Compound	Symmetry	System	Functional	Remark	Result	expt.
YSc3In2N6	P3m1, trigonal	biaxial ε∥ = +3%, (10-10) plane	PET-OMat-S (machine-learned potential)	-	lowest optical-branch frequency at the BZ center (negative for an imaginary mode) 56.50 cm⁻¹	-
rutile hafnium oxide	P42/mnm, tetragonal	biaxial ε∥ = -1%, (001) plane	r2SCAN	-	lowest optical-branch frequency at the BZ center (negative for an imaginary mode) 99.32 cm⁻¹; κl,avg (300 K) 26.69 W/m·K; κL (⊥ c, 300 K) 23.26 W/m·K; lattice thermal conductivity κL along c at 300 K 33.53 W/m·K; average κL at 300 K (isotopically pure) 26.84 W/m·K	unstrained HfO2 (monoclinic, P21/c): thermal conductivity 1.67 W/(m K) (311 K), thermal conductivity 1.14 W/(m K); unstrained HfO2 (phase not stated): thermal conductivity 1.7 W/(m K) (298 K, typical insulator ceramic, specific gravity 9.0)
PtSi2	Pnnm	-	r2SCAN	-	lowest optical-branch frequency at the BZ center (negative for an imaginary mode) 94.53 cm⁻¹	-
RbIn2TlSe4	P-6m2, hexagonal	biaxial ε∥ = +2%, (10-10) plane	PBEsol	-	lowest optical-branch frequency at the BZ center (negative for an imaginary mode) 30.39 cm⁻¹	-
HfNbF6	Fm-3m, cubic	-	r2SCAN	doubtful: a missing or small moment may come from starting with too little spin, or none	lowest optical-branch frequency at the BZ center (negative for an imaginary mode) 66.23 cm⁻¹	-
TaIr3	P63/mmc, hexagonal	-	MACE-MPA-0 (machine-learned potential)	-	lowest optical-branch frequency at the BZ center (negative for an imaginary mode) 96.83 cm⁻¹	-
SbS2	C2, monoclinic	lattice fixed to that of AsS2	PET-OMat-S+D3(BJ) (machine-learned potential)	doubtful	lowest optical-branch frequency at the BZ center (negative for an imaginary mode) 28.67 cm⁻¹	-
NaLa2TaO6	P21/c, monoclinic	-	CHGNet 0.3.0 (machine-learned potential)	-	lowest optical-branch frequency at the BZ center (negative for an imaginary mode) 47.97 cm⁻¹	-
hexagonal Mn3Ge	P63/mmc	-2.25% uniaxial strain along [0001]	HSE06	-	lowest optical-branch frequency at the BZ center (negative for an imaginary mode) 91.12 cm⁻¹	-
InGaAs2	P3m1	on the lattice of InGaSb2	r2SCAN	-	lowest optical-branch frequency at the BZ center (negative for an imaginary mode) 58.10 cm⁻¹	-
MgHfPd2	Fm-3m	+1% biaxial strain in the (111) plane	r2SCAN	-	lowest optical-branch frequency at the BZ center (negative for an imaginary mode) 94.31 cm⁻¹	-
KLi2PS4	I-42m, tetragonal	lattice fixed to that of KLi2AsS4	PBEsol	-	lowest optical-branch frequency at the BZ center (negative for an imaginary mode) 81.86 cm⁻¹; relative permittivity εr (electronic contribution, averaged over directions) 4.154; long-wavelength refractive index n∞ averaged over polarisation directions 2.038; birefringence Δn (ne − no) 0.004	-